[DFT (r2SCAN)] Sr₂Pd₆AlP [#166]: ⟨V_Bader⟩(Sr) = 19.9 Å³, ⟨V_Bader⟩(Pd) = 23.5 Å³, ⟨V_Bader⟩(Al) = 7.6 Å³, ⟨V_Bader⟩(P) = 15.2 Å³
[DFT (r2SCAN)] Mg₈RuPd₂ [#71]: electronic DOS at the Fermi energy = 0.41 per eV per atom
[r2SCAN+rVV10] K₄Ac₃PuTe₈ [#166]: volume magnetization μ0M = 0.092 T
[r2SCAN+rVV10] Ba₂Rh₂Sb [#15]: Ba 5p electron count per atom (filled states) = 6.0, normalized first moment of the occupied Ba 5p projected density of states about EF = -13.66 eV, Rh 4d electron count per atom (filled states) = 8.7, normalized first moment of the occupied Rh 4d projected density of states about EF = -1.90 eV, Sb 5s electron count per atom (filled states) = 1.7, normalized first moment of the occupied Sb 5s projected density of states about EF = -9.81 eV
[DFT (r2SCAN)] ZrPd₅In₄ [#123]: real part of the dielectric function at 633 nm = -6.7, imaginary part of the dielectric function at 633 nm = 11
[r2SCAN+U] Sr₂CoHfO₆ [#225]: heat of formation = -2.80 eV per atom
[r2SCAN+U] TiVO₄ [#12], at 300 K: a-axis phonon thermal conductivity κph = 9.1 W/m-K, κL,b = 11 W/m-K, lattice thermal conductivity along the c axis = 7.0 W/m-K
[DFT (r2SCAN)] BaCa₂Zr₂O₇ [#44]: cV(298 K) = 0.476 J/g·K
[DFT (r2SCAN)] Mg₂Rh₅SnP₂ [#127]: free-carrier plasma energy without interband screening = 4.28 eV, smallest eigenvalue of the unscreened plasma frequency tensor = 2.60 eV, lowest plasmon energy = 19.21 eV, solar absorptance αs (opaque) = 45 %, VLT (10 nm film) = 30 %, width of the hyperbolic region = 0.00 eV
[DFT (r2SCAN)] BaMg₃Pt₂ [#12]: crystal density = 7.31 g/cc, ΔE vs. competing phases = 28 meV per atom, cohesive energy = 3.81 eV per atom, DOS(EF) = 0.39 per eV per atom
[DFT (r2SCAN)] Zr₂NbSn [#123]: absorption cross section per particle volume (C_abs/V) for a small sphere immersed in water, 400 to 700 nm = 13 μm²/μm³, absorption cross section per particle volume (C_abs/V) for a small sphere immersed in water, 700 to 1350 nm = 4.7 μm²/μm³
[r2SCAN+rVV10] C₁₀H₁₈N₂NiO₈ [#14]: NN H–O separation = 0.99 Å, NN H–C separation = 1.09 Å, NN C–O separation = 1.25 Å, NN N–C separation = 1.33 Å, NN Ni–O separation = 2.04 Å
[r2SCAN+rVV10 with HSE06 band edges] Ca(100) on top of CaSe(100) (remark: this method failed a lab check: a barrier's change between two metals on one substrate): n-type SBH = 0.199 eV, p-type SBH = 2.65 eV
[hybrid DFT (HSE06)] SrAu2S2 [I41/amd], Sr on Au's site: (0/1+) donor level above the valence band = 2.08 eV, (0/1+) donor level below the conduction band = 0.35 eV, (1-/0) acceptor level above the valence band = 2.37 eV, (1-/0) acceptor level below the conduction band = 0.06 eV
[r2SCAN shifted to the HSE06 gap + spin-orbit coupling] BiZrNbO₆ [#163]: E_onset (direct absorption, α = 1/μm) = 3.10 eV, calculated blueshift of the absorption onset from the bandgap = 0.39 eV, E_onset (direct absorption, α = 10/μm) = 3.84 eV, 589 nm absorption coefficient due to k-conserving transitions = 0.00 per μm, photovoltaic efficiency limit of a 0.5 μm film from direct optical transitions = 3.3 %
[DFT (r2SCAN)] ZrFe₄Ga₈ [#139]: ⟨q_Bader⟩(Zr) = 1.48 e, ⟨q_Bader⟩(Fe) = -0.12 e, ⟨q_Bader⟩(Ga) = -0.13 e
[DFT (r2SCAN)] ScMgZrZn [#216]: real part of the dielectric function at 633 nm = -0.98, imaginary part of the dielectric function at 633 nm = 16
[r2SCAN+rVV10] niobium ditelluride [#12]: centre-to-centre layer separation in the crystal = 6.70 Å, shortest interlayer contact = 3.59 Å
[r2SCAN+rVV10] FeBi3 [Pnma], (302) surface: surface energy σ = 0.34 J/m^2
[r2SCAN+rVV10] Tb₄CoFeAlCrO₁₂ [#2], (112) surface plane: surface energy σ = 1.84 J/m^2
[DFT (r2SCAN)] RbRa₂BiO₅ [#71]: energy above the ground-state hull = 0.0 meV per atom, cohesive energy = 4.20 eV per atom, crystal density = 7.59 g/cc, formation energy per atom including spin-orbit coupling = -1.908 eV per atom
[r2SCAN + spin-orbit coupling] alpha-titanium nitride bromide [#59], electrons as charge carriers (remark: The undoped crystal's own electrons and holes change the coefficient by 10 μV/K or more up to 10¹⁸ per cm³ at 900 K, and the second set's often at heavier doping and lower temperature too. Those values hang on the gap, and on giving electrons and holes the same relaxation time. r2SCAN usually makes a gap too narrow. HSE06 gives these bands a gap of 1.61 eV): Seebeck coefficient (1e+18 cm⁻³ doping, 900 K) = -428 μV/K, Seebeck coefficient (1e+19 cm⁻³ doping, 900 K) = -375 μV/K, Seebeck coefficient (1e+20 cm⁻³ doping, 900 K) = -182 μV/K, Seebeck coefficient (1e+21 cm⁻³ doping, 900 K) = -39 μV/K
[r2SCAN+rVV10 with HSE06 band edges] ordered MgTe₀.₅Se₀.₅ [#156], H interstitial (Hᵢ), in the growth that favours it most: E_form (EF at midgap) = 2.03 eV
[DFT (r2SCAN)] CsIn3F10 [Pmma]: energy above the ground-state hull = 0.0 meV per atom, cohesive energy = 4.08 eV per atom, crystal density = 5.13 g/cc